Calculated properties

crystal & symmetry & theory & electron density-of-states effective mass (HSE06) [mₑ] \\
\hline
MgGa$_2$SiN$_4$ & I$\bar{4}$2m & HSE06 with spin-orbit coupling where it matters, at 300 K & 0.30 \\